Calculated properties

We ran HSEsol on tetragonal double perovskite Sr2GaSbO6 and found that its magnetization M is 0.00 μ_B/atom.